orthorhombic La₃Mg₂Au₃Al (Amm2, No. 38) was studied in DFT-r2SCAN, where its second-order elastic constant C11 equals 98.6 GPa, its second-order elastic constant C12 equals 61.9 GPa, its second-order elastic constant C13 equals 63.5 GPa, its second-order elastic constant C22 equals 88.6 GPa, its second-order elastic constant C23 equals 43.2 GPa and its second-order elastic constant C33 equals 89.8 GPa. monoclinic Fe₂Ni₅Pd₂ (C2/m, No. 12) was studied in DFT-r2SCAN, where its second-order elastic constant C11 equals 269 GPa, its second-order elastic constant C12 equals 172 GPa, its second-order elastic constant C13 equals 157 GPa, its second-order elastic constant C22 equals 261 GPa, its second-order elastic constant C23 equals 170 GPa and its second-order elastic constant C33 equals 265 GPa. tetragonal Mg₃Ir₅B₂ (P4/mbm, No. 127) was studied in DFT-r2SCAN (remark: elastically unstable), where its second-order elastic constant C11 equals 187 GPa, its second-order elastic constant C12 equals 216 GPa, its second-order elastic constant C13 equals 114 GPa, its second-order elastic constant C33 equals 433 GPa, its second-order elastic constant C44 equals 94.6 GPa and its second-order elastic constant C66 equals 88.0 GPa. monoclinic AlVW₂O₈ (P2/c, No. 13) was studied in r2SCAN+U, where its second-order elastic constant C11 equals 386 GPa, its second-order elastic constant C12 equals 143 GPa, its second-order elastic constant C13 equals 172 GPa, its second-order elastic constant C22 equals 369 GPa, its second-order elastic constant C23 equals 186 GPa and its second-order elastic constant C33 equals 320 GPa. Within DFT-r2SCAN, triclinic ordered Mn₂Ga₀.₅Al₀.₅ (P1̄, No. 2) is found to have a second-order elastic constant C11 of 204 GPa, a second-order elastic constant C12 of 51.0 GPa, a second-order elastic constant C13 of 12.6 GPa, a second-order elastic constant C22 of 149 GPa, a second-order elastic constant C23 of 48.3 GPa and a second-order elastic constant C33 of 187 GPa. orthorhombic KNd₂CuS₄ (Cmcm, No. 63) was studied in DFT-r2SCAN, where its second-order elastic constant C11 equals 111 GPa, its second-order elastic constant C12 equals 31.6 GPa, its second-order elastic constant C13 equals 23.9 GPa, its second-order elastic constant C22 equals 75.8 GPa, its second-order elastic constant C23 equals 38.6 GPa and its second-order elastic constant C33 equals 96.8 GPa. Cs3Bi (Fm-3m) was studied in r2SCAN+rVV10, where its second-order elastic constant C11 equals 14.0 GPa, its second-order elastic constant C12 equals 10.8 GPa and its second-order elastic constant C44 equals 11.6 GPa. triclinic Na₂PbP₂O₇ (P1̄, No. 2) was studied in DFT-r2SCAN, where its second-order elastic constant C24 equals 2.2 GPa, its second-order elastic constant C25 equals -0.9 GPa, its second-order elastic constant C26 equals -0.7 GPa, its second-order elastic constant C34 equals 2.8 GPa, its second-order elastic constant C35 equals -2.5 GPa and its second-order elastic constant C36 equals 14.1 GPa. MgRu4Si3 (P4/mmm) was studied in DFT-r2SCAN, where its second-order elastic constant C11 equals 416 GPa, its second-order elastic constant C12 equals 189 GPa, its second-order elastic constant C13 equals 142 GPa, its second-order elastic constant C33 equals 411 GPa, its second-order elastic constant C44 equals 111 GPa and its second-order elastic constant C66 equals 154 GPa. Within DFT-r2SCAN, cubic Nb₆NiRu (Pm3̄, No. 200) is found to have a second-order elastic constant C11 of 374 GPa, a second-order elastic constant C12 of 120 GPa and a second-order elastic constant C44 of 61.8 GPa. triclinic C₁₉H₂₅NO₈ (P1, No. 1) was studied in r2SCAN+rVV10, where its second-order elastic constant C45 equals -2.4 GPa, its second-order elastic constant C46 equals 0.9 GPa and its second-order elastic constant C56 equals 1.5 GPa. rhombohedral Ag₆InGa₈ (R3̄, No. 148) was studied in DFT-r2SCAN, where its second-order elastic constant C11 equals 90.3 GPa, its second-order elastic constant C12 equals 74.9 GPa, its second-order elastic constant C13 equals 58.8 GPa, its second-order elastic constant C33 equals 87.7 GPa, its second-order elastic constant C44 equals 20.7 GPa and its second-order elastic constant C14 equals 4.5 GPa. cubic KCaCl₃ (Pm3̄m, No. 221) was studied in r2SCAN+rVV10, where its second-order elastic constant C11 equals 67.8 GPa, its second-order elastic constant C12 equals 9.1 GPa and its second-order elastic constant C44 equals 8.6 GPa. Within DFT-r2SCAN, Ta2VC2 (C2/m) is found to have a second-order elastic constant C44 of 109 GPa, a second-order elastic constant C55 of 152 GPa, a second-order elastic constant C66 of 134 GPa, a second-order elastic constant C15 of -3.7 GPa, a second-order elastic constant C25 of 10.5 GPa and a second-order elastic constant C35 of -9.1 GPa. Within DFT-r2SCAN, monoclinic K₂Na₂Sm₄Nb₂O₁₃ (C2/c, No. 15) is found to have a second-order elastic constant C44 of 44.6 GPa, a second-order elastic constant C55 of 48.1 GPa, a second-order elastic constant C66 of 37.4 GPa, a second-order elastic constant C15 of -11.1 GPa, a second-order elastic constant C25 of 3.6 GPa and a second-order elastic constant C35 of -23.9 GPa. Within DFT-r2SCAN, Cs2Sn(IO3)6 (R-3) is found to have a second-order elastic constant C15 of 2.7 GPa.